CCo$_{4}$Ga$_{2}$Mn$_{2}$ in #139 / GGA-PBEsol / unit cell volume (18 atoms) 192.9 Å³
AgScTeSe in P3m1 / r²SCAN+rVV10 / unit cell volume (Z = 1) 94.84 Å³ / volume per atom 23.71 Å³